Computed values

r2SCAN meta-GGA predicts that V2WMo5 (I4/mmm) has a N(E_F) of 0.43 per eV per atom. r2SCAN meta-GGA gives GdGeMn (Pnma) a N(E_F) of 0.44 per eV per atom. r2SCAN meta-GGA predicts that Mg2Ta2Ir3 (R-3m) has a N(E_F) of 0.31 per eV per atom. r2SCAN meta-GGA predicts that CdPt2Sr2 (Immm) has a N(E_F) of 0.45 per eV per atom. r2SCAN meta-GGA predicts that RhSn (P6/mmm) has a N(E_F) of 0.27 per eV per atom. r2SCAN meta-GGA predicts that La2Pt8Sn (Amm2) has a N(E_F) of 0.47 per eV per atom. r2SCAN meta-GGA gives Y6Pd5Ga (Cmmm) a N(E_F) of 0.64 per eV per atom. r2SCAN meta-GGA predicts that Hf5ZrZn6 (Immm) has a N(E_F) of 0.22 per eV per atom. r2SCAN meta-GGA predicts that Ga7PdY2 (P4mm) has a N(E_F) of 0.22 per eV per atom. r2SCAN meta-GGA predicts that HoPd2Si2 (I4/mmm) has a N(E_F) of 0.42 per eV per atom. r2SCAN meta-GGA predicts that Ba5Ca2O15Ta3 (I4/m) has a N(E_F) of 0.28 per eV per atom. r²SCAN+rVV10 predicts that Cs2Ce2ScS6 (C2/m) has a N(E_F) of 0.94 per eV per atom. r2SCAN meta-GGA gives LaPd3Sb2 (C2/m) a N(E_F) of 0.39 per eV per atom. r2SCAN meta-GGA predicts that Mg2In6Sn (C2/m) has a N(E_F) of 0.43 per eV per atom. r2SCAN meta-GGA predicts that Ni7Pt5 (Pmmm) has a N(E_F) of 1.07 per eV per atom. r2SCAN meta-GGA predicts that CdLi6Pb (R-3m) has a N(E_F) of 0.33 per eV per atom. r2SCAN meta-GGA predicts that Al6PtSi4Tb2 (R-3m) has a N(E_F) of 0.21 per eV per atom. r2SCAN meta-GGA gives InZn3 (Cmcm) a N(E_F) of 0.25 per eV per atom. r2SCAN meta-GGA predicts that Ag6ZnAl5 (C2/m) has a N(E_F) of 0.32 per eV per atom. r2SCAN meta-GGA gives CaPt2AlSi (I-4m2) a N(E_F) of 0.41 per eV per atom. r2SCAN meta-GGA predicts that Sc4Ag3Au (P4/mmm) has a N(E_F) of 0.66 per eV per atom. r²SCAN+rVV10 predicts that F6Hg3U (P-31m) has a N(E_F) of 0.083 per eV per atom. r2SCAN meta-GGA predicts that Al4CoRu3 (I4/mmm) has a N(E_F) of 0.60 per eV per atom. r2SCAN meta-GGA gives AuCa2GeSi2 (Fmmm) a N(E_F) of 0.12 per eV per atom. r2SCAN meta-GGA predicts that Sr5Ni2 (C2/c) has a N(E_F) of 0.60 per eV per atom. r2SCAN meta-GGA predicts that Ga2RhSc (Cmcm) has a N(E_F) of 0.58 per eV per atom. r2SCAN meta-GGA gives Ca2N2NiRh (Pmmm) a N(E_F) of 0.42 per eV per atom. r²SCAN+rVV10 gives InLa2Te (Pmmm) a N(E_F) of 0.69 per eV per atom. r2SCAN meta-GGA gives Hf3PdZn2 (P4mm) a N(E_F) of 0.51 per eV per atom. r2SCAN meta-GGA gives B4CaFe4 (P4_2/n) a N(E_F) of 0.15 per eV per atom. r2SCAN meta-GGA predicts that CrGa2Ir (Fm-3m) has a N(E_F) of 0.43 per eV per atom. r2SCAN meta-GGA gives Ag3Sr6Zn (P2_1/m) a N(E_F) of 0.72 per eV per atom.